DFT results

## BiHgKBr3Cl3 in P1, triclinic
AM05 results
cell volume V (9 atoms): 322.6 Å³
volume per atom: 35.85 Å³

## CuBS2 in I-42d
HSE06+D3 results
volume of the conventional unit cell: 218.9 Å³
number of atoms in the cell: 16